Computed values

PET-OMat-S (machine-learned potential) gives KNbS2 [P-6m2] a volume of the conventional unit cell of 82.21 Å³ and a number of atoms in the cell of 4.
GGA-PBEsol gives orthorhombic Sc3SbIn2F14 [Imm2] a unit cell volume of 599.3 Å³ and a number of formula units Z of 2.
r²SCAN+D4 predicts that rhombohedral yttrium tribromide (YBr3) [R-3] has a unit cell volume (hexagonal axes, 24 atoms) of 846.7 Å³.
r²SCAN gives hexagonal Mo2CH [P63/mmc] a volume of the conventional unit cell of 81.04 Å³ and a number of formula units Z of 2.
GGA-PBEsol gives orthorhombic Ti2VSi2Ge [Cmmm] a volume of the conventional unit cell (Z = 2) of 168.5 Å³.
PBE+D3(BJ) gives trigonal Sn3SiTe8 [P-3m1] a unit cell volume of 347.4 Å³ and a number of formula units Z of 1.
GGA-PBEsol gives orthorhombic La2PtPdP2 [Amm2] a unit-cell volume (12 atoms) of 245.7 Å³.
HSE predicts that monoclinic Hf7O10F8 [P2/m] has a unit-cell volume of 343.0 Å³ and a number of atoms in the cell of 25.
GGA-PBEsol predicts that cubic NbCo2Pb [Fm-3m] has a volume of the unit cell of 234.8 Å³ and a number of atoms in the cell of 16.
rev-vdW-DF2 gives tetragonal MoI4F2 [I4/mmm] a cell volume V of 447.0 Å³, a number of atoms in the cell of 14 and a volume per atom of 31.93 Å³.
r²SCAN gives TlRuF5 [C2/c] a unit cell volume of 456.1 Å³ and a number of atoms in the cell of 28.
PET-OMat-S (machine-learned potential) predicts that gallium mononitride (GaN) has a cell volume of 47.02 Å³, a number of atoms in the cell of 4 and a volume per atom of 11.75 Å³.
GGA-PBEsol gives cubic Tl2MgZnH6 [Fm-3m] a unit cell volume (40 atoms) of 474.9 Å³.
DFT-LDA predicts that Ti3C2 [P-3m1] has a unit cell volume of 57.47 Å³ and a number of formula units Z of 1.
B3LYP predicts that Cu2SiS3 [Cc] has a unit cell volume of 450.5 Å³ and a number of formula units Z of 4.
rev-vdW-DF2 predicts that monoclinic CrTaTe4 [P2/m] has a volume of the conventional unit cell (6 atoms) of 159.5 Å³.
PET-MAD-S 1.6 (machine-learned potential) gives monoclinic W3MoN4 [Pm] a volume of the conventional unit cell of 94.79 Å³ and a number of formula units Z of 1.
r²SCAN+SOC predicts that WSi2C3 [P63mc] has a cell volume (Z = 2) of 134.1 Å³.
r²SCAN predicts that rhombohedral Th2Mn6NiPtP24 [R-3] has a volume of the unit cell (hexagonal axes, Z = 3) of 1485 Å³.
MACE-MPA-0 (machine-learned potential) gives C1b MnCoSb a cell volume V (12 atoms) of 201.8 Å³.
GGA-PBEsol gives rhombohedral ordered Cs1.5Li1.5Sb [R-3m] a conventional cell volume (hexagonal axes, 24 atoms) of 915.3 Å³ and a volume per atom of 38.14 Å³.
r²SCAN predicts that La3InN [Cmcm] has a unit cell volume of 549.4 Å³ and a number of atoms in the cell of 20.
r²SCAN+U predicts that Li3NiO3 [Pnnm] has a cell volume V of 268.0 Å³ and a number of atoms in the cell of 28.
MACE-MPA-0 (machine-learned potential) gives cubic Mo3Ag [Pm-3n] a unit-cell volume of 127.8 Å³ and a number of atoms in the cell of 8.